DFT results

Compound  Space group  System  Method  γ$_{surf}$ [J m⁻²]
KRhTe2  P-3m1  (10-10) surface, 14.1 Å film  DFT-PBEsol  0.5
orthorhombic MoMnTeO$_6$ (013)  P2$_1$2$_1$2  terminated by a half-occupied layer of O, with a half-occupied layer of Te, O (out of MnO$_2$), a half-occupied layer of O, Mo, a half-occupied layer of O, a half-occupied layer of O, a half-occupied layer of O, MnO (out of MnO$_2$), a half-occupied layer of Te, MnO$_2$, a half-occupied layer of O and Mo beneath  r2SCAN+U+rVV10  0.6
orthorhombic intermetallic TiV$_2$Cr (100)  Immm  -  DFT-r2SCAN  2.1
cubic yttrium carbide Y$_4$C$_3$ (100)  Pm-3m  -  DFT-r2SCAN  1.0
P2-sodium cobalt oxide (10-10)  -  spin polarization neglected  r2SCAN+U  1.4
monoclinic Mn$_2$Bi$_3$SbSeS$_7$ (103)  P2$_1$/m  -  r2SCAN+rVV10  0.5
triclinic GeSi$_2$H (111)  P-1  -  DFT-r2SCAN  1.0
orthorhombic scandium selenide Sc$_3$Se (210)  Pnma  -  DFT-r2SCAN  1.2